Calculated properties

Compound, Symmetry, System, Theory, Result
Co3Fe5, "Im-3m, no. 229", "double counting: fixed, bands: r2scan, kelvin: 600", r2SCAN+DMFT at 600 K with a fixed double counting, "magnetic ions' share of the states at the poorer edge of the gap by DMFT, taken as 0 if there is no gap or a wide band sets it 0.00 %; mean lasting moment of the Fe atoms by DMFT 2.11 μB"
CrNb15O13, "P4/mmm, no. 123", "double counting: following, bands: r2scan, kelvin: 600", r2SCAN+DMFT at 600 K, "magnetic ions' share of the states at the poorer edge of the gap by DMFT, taken as 0 if there is no gap or a wide band sets it 0.00 %"
Y2Fe3RhGe4, P-4m2, "double counting: fixed, bands: r2scan, kelvin: 600", r2SCAN+DMFT at 600 K with a fixed double counting, "magnetic ions' share of the states at the poorer edge of the gap by DMFT, taken as 0 if there is no gap or a wide band sets it 0.00 %"
InNiPd2, "Fm-3m, no. 225", "u: 4.5, double counting: fixed, kelvin: 600", PBEsol+DMFT at 600 K with U = 4.5 eV and a fixed double counting, "magnetic ions' share of the states at the poorer edge of the gap by DMFT, taken as 0 if there is no gap or a wide band sets it 0.00 %"
V3CrNi8, Fmmm, "double counting: fixed, bands: r2scan, kelvin: 600", r2SCAN+DMFT at 600 K with a fixed double counting, "magnetic ions' share of the states at the poorer edge of the gap by DMFT, taken as 0 if there is no gap or a wide band sets it 0.00 %"
Cr2Ge2TiZr, "Pmc2_1, no. 26", "double counting: fixed, bands: pbesol, kelvin: 600", PBEsol+DMFT at 600 K with a fixed double counting, "magnetic ions' share of the states at the poorer edge of the gap by DMFT, taken as 0 if there is no gap or a wide band sets it 0.00 %"
Co3HfMnSc, "R3m, no. 160", "double counting: fixed, bands: pbesol, kelvin: 600", PBEsol+DMFT at 600 K with a fixed double counting, "magnetic ions' share of the states at the poorer edge of the gap by DMFT, taken as 0 if there is no gap or a wide band sets it 0.00 %"
Cu2FeAlTe4, P-4m2, "double counting: fixed, kelvin: 600", r2SCAN+DMFT at 600 K with a fixed double counting, "magnetic ions' share of the states at the poorer edge of the gap by DMFT, taken as 0 if there is no gap or a wide band sets it 0.00 %"
BFe4Lu, "P6/mmm, no. 191", -, PBEsol+DMFT at 600 K with a fixed double counting, "magnetic ions' share of the states at the poorer edge of the gap by DMFT, taken as 0 if there is no gap or a wide band sets it 0.00 %; mean lasting moment of the Fe atoms by DMFT 1.23 μB"
CaCo2N2Y, "P-4m2, no. 115", "double counting: fixed, bands: pbesol, kelvin: 600", PBEsol+DMFT at 600 K with a fixed double counting, "magnetic ions' share of the states at the poorer edge of the gap by DMFT, taken as 0 if there is no gap or a wide band sets it 0.00 %"
C8Co2CuTi8, "I4/mmm, no. 139", "double counting: fixed, bands: r2scan, kelvin: 600", r2SCAN+DMFT at 600 K with a fixed double counting, "magnetic ions' share of the states at the poorer edge of the gap by DMFT, taken as 0 if there is no gap or a wide band sets it 0.00 %"
BiNi4O8, "R-3m, no. 166", -, r2SCAN+DMFT at 600 K, "magnetic ions' share of the states at the poorer edge of the gap by DMFT, taken as 0 if there is no gap or a wide band sets it 0.00 %"
MgV8O20, Pm, -, PBEsol+DMFT at 600 K, "magnetic ions' share of the states at the poorer edge of the gap by DMFT, taken as 0 if there is no gap or a wide band sets it 17 %; quasiparticle weight by DMFT 0.00"
Pt3Te2, "R32, no. 155", -, r2SCAN+DMFT at 600 K with a fixed double counting, "magnetic ions' share of the states at the poorer edge of the gap by DMFT, taken as 0 if there is no gap or a wide band sets it 0.00 %"
FeRu, R-3m, "double counting: fixed, bands: r2scan, kelvin: 600", r2SCAN+DMFT at 600 K with a fixed double counting, "magnetic ions' share of the states at the poorer edge of the gap by DMFT, taken as 0 if there is no gap or a wide band sets it 0.00 %"
Fe6TaZr2, "P-3m1, no. 164", "double counting: fixed, bands: r2scan, kelvin: 600", r2SCAN+DMFT at 600 K with a fixed double counting, "magnetic ions' share of the states at the poorer edge of the gap by DMFT, taken as 0 if there is no gap or a wide band sets it 0.00 %"